Computed values

Pt$_{12}$AlSi$_{3}$ (#123) | DFT (LDA) | density of electronic states g(E) within roughly 0.4 eV on either side of the Fermi level: 0.381 states/eV per atom
Heusler Co$_{2}$FeSi, -1.2% uniaxial strain along [001] | HSEsol | wavenumber of the lowest-lying optical phonon at the Brillouin zone centre (negative if imaginary): 266.0 1/cm
icosahedral boron arsenide (B$_{6}$As), substitutional Ge on the As site | r2SCAN with HSE06 band edges (remark: further charges may be stable) | unpaired electron number in the q = 0 state: 1 | unpaired electron number in the q = -1 state: 0.00
Tb$_{2}$Ni$_{2}$Sn (#71) | DFT-r2SCAN | shear modulus: 32.0 GPa | Young's modulus of elasticity: 86.5 GPa | Poisson's ratio σ: 0.35 | density ρ: 9.29 g/cm3 | bulk modulus B: 95.0 GPa | A$_{U}$: 0.83
LaMoO$_{4}$F (#12) | DFT-r2SCAN | m$_{e}$* (DOS): 1.6 m₀ | effective density of states for electrons at T = 300 K: 5.1e+19 cm^-3 | energy offset of the second conduction band from the first: 0.25 eV | hole effective mass m$_{p}$*: 23 m₀ | hole density-of-states effective mass: 16 m₀ | valence-band effective DOS at 300 K: 1.6e+21 cm^-3
BiSeBr (Pnma), (100) surface, ending in Se over Bi | r2SCAN+rVV10 | outward relaxation of surface Se atoms relative to the slab center: 0.06 Å
thiourea phase I (CH$_{4}$N$_{2}$S), at 1 GPa | HSE06+D3 | longest N bond length in the first coordination shell: 1.016 Å | volumetric strain: -7.473 %
h-BN, substitutional Sr on the B site | r2SCAN+rVV10 with HSE06 band edges | transition level ε(+1/0) measured from the VBM: 1.56 eV | transition level ε(+1/0) measured down from the CBM: 3.96 eV | transition level ε(0/-1) measured from the VBM: 2.58 eV | transition level ε(0/-1) measured down from the CBM: 2.94 eV
Ti3S (I-4) | DFT-r2SCAN | mean Bader atomic volume of titanium: 13.5 Å^3 | mean Bader atomic volume of sulfur: 19.3 Å^3
B1 MgO | a photodiode's simulation (drift-diffusion, with HSE06's gap and AMSET on r2SCAN's bands) | η × f$_{3dB}$: 0.00 GHz | quantum efficiency under 193 nm illumination: 0.00 %
WMoCrC3 (P-6) | DFT-HSE06 | atomic volume: 9.5 A^3/atom
K2Sc2US6 (C2/m) | r2SCAN+rVV10 | m$_{e}$* (DOS): 14 m₀ | effective density of states for electrons at T = 300 K: 1.3e+21 cm^-3 | gap to the next-higher conduction band in the same spin channel: 0.22 eV | hole effective mass m$_{p}$*: 23 m₀ | hole density-of-states effective mass: 13 m₀ | valence-band effective DOS at 300 K: 1.2e+21 cm^-3
CF$_{4}$ (#15) | r2SCAN+rVV10 | n(C 2p) per atom summed over filled states: 1.1 | occupied C 2p band center relative to the valence band maximum: -5.78 eV | n(F 2p) per atom summed over filled states: 5.3 | occupied F 2p band center relative to the valence band maximum: -2.14 eV
ZnGeTeO$_{6}$ (#149) | DFT-HSE06 | calculated E$_{g}$: 3.93 eV
V(BF$_{4}$)F (#15) | DFT-HSE06 | calculated E$_{g}$: 4.40 eV
C$_{14}$H$_{10}$BrN$_{3}$O$_{3}$ (#1) | r2SCAN+rVV10 shifted to the HSE06 gap | n(0): 1.89 | high-frequency dielectric constant: 3.59 | index of refraction at 589 nm: 2.00 | long-wavelength Δn: 0.659 | optical birefringence at 589 nm: 0.819 | Abbe coefficient: 9.2
Zr$_{4}$CN$_{3}$ (#38), on the lattice of Nb4CN3 | DFT-HSE06 | calculated E$_{g}$: 0.00 eV
Ca2PdGa7 (P-4m2) | DFT-r2SCAN | CIE L*: 81 | redness (a*): 0.00 | CIE b*: -2 | CIELAB chroma C*: 2
HfNi$_{9}$Ge$_{2}$ (#123) | DFT-r2SCAN | DOS at E$_{F}$ with SOC: 0.41 per eV per atom
CuGaI$_{3}$Br (#1) | r2SCAN+rVV10 | Ga–Br nearest-neighbor distance: 2.38 Å | Cu–Br nearest-neighbor distance: 2.47 Å | Ga–I nearest-neighbor distance: 2.57 Å
Sn4Se3S (Pm) | r2SCAN+rVV10 | electron m* (∥ b): 0.18 m₀ | a-axis electron effective mass: 0.21 m₀ | electron mass parallel to the c-axis: 0.54 m₀
Y$_{2}$WIr$_{3}$ (#194) | DFT-r2SCAN | E$_{form}$: -0.75 eV/atom
elpasolite Rb$_{2}$KInF$_{6}$ | r2SCAN + SOC | r2SCAN+SOC band gap: 6.27 eV
CaCrOTe$_{2}$ (#12) | DFT-r2SCAN | Cr–O nearest-neighbor distance: 1.94 Å | Ca–O nearest-neighbor distance: 2.27 Å | Cr–Te nearest-neighbor distance: 2.70 Å